{"compound": "Mn4Se3S2", "space_group": "C2/m", "method": "r²SCAN", "average net Bader charge per Mn atom [e]": 1.24, "average net Bader charge per Se atom [e]": -0.96, "average net Bader charge per S atom [e]": -1.04}
{"compound": "Mg6ZnSn", "space_group": "P4/mmm", "method": "r²SCAN", "average net Bader charge per Mg atom [e]": 1.06, "average net Bader charge per Zn atom [e]": -3.02, "average net Bader charge per Sn atom [e]": -3.33}
{"compound": "InTaSe2", "space_group": "P-6m2", "method": "r²SCAN", "average net Bader charge per In atom [e]": 0.30, "average net Bader charge per Ta atom [e]": 1.53, "average net Bader charge per Se atom [e]": -0.92}
{"compound": "AuTeI3", "space_group": "P1", "method": "r2SCAN+rVV10", "average net Bader charge per Au atom [e]": 0.03, "average net Bader charge per Te atom [e]": 0.43, "average net Bader charge per I atom [e]": -0.15}
{"compound": "Cs2PtSe2", "space_group": "Immm", "method": "r2SCAN+rVV10", "average net Bader charge per Cs atom [e]": 0.76, "average net Bader charge per Pt atom [e]": -0.14, "average net Bader charge per Se atom [e]": -0.69}
{"compound": "Cu2AuZn2", "space_group": "C2/m", "method": "r²SCAN", "average net Bader charge per Cu atom [e]": 0.03, "average net Bader charge per Au atom [e]": -0.78, "average net Bader charge per Zn atom [e]": 0.35}
{"compound": "Sc2HfCo3", "space_group": "P4/mmm", "method": "r²SCAN", "average net Bader charge per Sc atom [e]": 1.45, "average net Bader charge per Hf atom [e]": 1.36, "average net Bader charge per Co atom [e]": -1.42}
{"compound": "Y3InO", "space_group": "I4/mmm", "method": "r²SCAN", "average net Bader charge per Y atom [e]": 1.29, "average net Bader charge per In atom [e]": -2.24, "average net Bader charge per O atom [e]": -1.55}
{"compound": "trigonal Li2ZrF6", "method": "r²SCAN", "average net Bader charge per Li atom [e]": 0.92, "average net Bader charge per Zr atom [e]": 2.90, "average net Bader charge per F atom [e]": -0.79}
{"compound": "LaAuAs2", "space_group": "Pnma", "method": "r²SCAN", "average net Bader charge per La atom [e]": 1.63, "average net Bader charge per Au atom [e]": -0.30, "average net Bader charge per As atom [e]": -0.66}
{"compound": "SrCaAu2Sb2", "space_group": "P-3m1", "method": "r2SCAN+rVV10", "average net Bader charge per Sr atom [e]": 1.45, "average net Bader charge per Ca atom [e]": 1.47, "average net Bader charge per Au atom [e]": -0.91, "average net Bader charge per Sb atom [e]": -0.54}
{"compound": "Sr6Al2Bi", "space_group": "Immm", "method": "r²SCAN", "average net Bader charge per Sr atom [e]": 1.11, "average net Bader charge per Al atom [e]": -2.00, "average net Bader charge per Bi atom [e]": -2.18}